First-principles data

Formula, Space group, Theory, Wavelength of the reflectance dip [nm], Reflectivity at the dip [%]
Hf5Ru4Pd, P4/mmm, r2SCAN, 440, 42
CaTaRh2, P4/mmm, r2SCAN, 610, 42
V6Mo5As, Immm, r2SCAN, 520, 58
SrCoRuSi2, I-4m2, r2SCAN, 470, 37
MgCuGe, P4/nmm, r2SCAN, 530, 21
V4Mo3Ru, P4/mmm, r2SCAN, 440, 57
Sr3GeN, Pm-3m, r2SCAN+rVV10, 680, 10
SrHgCd, P-6m2, r2SCAN, 410, 23
Cu2AsSe2S, Cmc2_1, r2SCAN, 620, 22
SrBi2Cu2O4Se2, I4/mmm, r2SCAN+rVV10, 430, 14
YScIn2, Fm-3m, r2SCAN, 520, 56
MgNi4Al8, I4/mmm, r2SCAN, 610, 51